Simulation summary

| Formula | Space group | Method | Average longitudinal optical (LO) phonon energy [meV] |
|---|---|---|---|
| Ba2BiInS5 | Cmc21, No. 36 | r2SCAN+rVV10 and r2SCAN | 26 |